{"compound": "KMgSbCl₆", "space_group": "P312", "method": "r²SCAN", "volume of the conventional unit cell [Å³]": 267.4, "number of formula units Z": 1}
{"compound": "ordered ReSe₁.₅Te₀.₅", "space_group": "P3m1", "method": "PBE+D3(BJ)", "volume of the unit cell (6 atoms) [Å³]": 122.6}